Computed values

Al1 Mn1 Na2 S4 (space group I-4) was studied in r²SCAN shifted to the HSE06 gap, where its calculated offset of the absorption onset above the band gap equals 0.11 eV, its lowest photon energy with direct absorption coefficient α_dir ≥ 10 μm⁻¹ equals 1.94 eV, its direct contribution to the absorption coefficient at 589 nm equals 15 per μm and its ideal solar cell efficiency η (thickness L = 0.5 μm, direct absorption) equals 23.9 %.